* La3Ni2In7 (Cmmm): r²SCAN spread of the superconducting gap over the Fermi surface in r2SCAN, with any correction for spin-orbit coupling 59 %, London penetration depth without defects in r2SCAN, with any correction for spin-orbit coupling 74 nm, coherence length without defects in r2SCAN, with any correction for spin-orbit coupling 278 nm, product of λ and the phonons' mean square energy in r2SCAN, with any correction for spin-orbit coupling 59 meV², logarithmic mean energy of the phonons that couple in r2SCAN, with any correction for spin-orbit coupling 7.3 meV, depairing current density without defects 6.5 MA/cm²
* PdAs3 (Im-3): r²SCAN spread of the superconducting gap over the Fermi surface in r2SCAN, with any correction for spin-orbit coupling 52 %, London penetration depth without defects 77 nm, coherence length without defects in r2SCAN, with any correction for spin-orbit coupling 80 nm, product of λ and the phonons' mean square energy in r2SCAN, with any correction for spin-orbit coupling 245 meV², logarithmic mean energy of the phonons that couple in r2SCAN, with any correction for spin-orbit coupling 15.9 meV
* Li3YIn4 (R-3m): r²SCAN spread of the superconducting gap over the Fermi surface in r2SCAN, with any correction for spin-orbit coupling 28 %, London penetration depth without defects in r2SCAN, with any correction for spin-orbit coupling 60 nm, coherence length without defects in r2SCAN, with any correction for spin-orbit coupling 105 nm, product of λ and the phonons' mean square energy in r2SCAN, with any correction for spin-orbit coupling 129 meV², logarithmic mean energy of the phonons that couple in r2SCAN, with any correction for spin-orbit coupling 4.1 meV
* rock-salt TiN (Fm-3m): r²SCAN spread of the superconducting gap over the Fermi surface in r2SCAN, with any correction for spin-orbit coupling 36 %, London penetration depth without defects in r2SCAN, with any correction for spin-orbit coupling 33 nm, coherence length without defects in r2SCAN, with any correction for spin-orbit coupling 49 nm, product of λ and the phonons' mean square energy in r2SCAN, with any correction for spin-orbit coupling 1271 meV², logarithmic mean energy of the phonons that couple 33.6 meV